Simulation summary

Within DFT (r2SCAN), SnO(SO₄) (space group C2/c) (T = 300 K) is found to have a volumetric specific heat at constant volume of 2.06 MJ/(m³ K).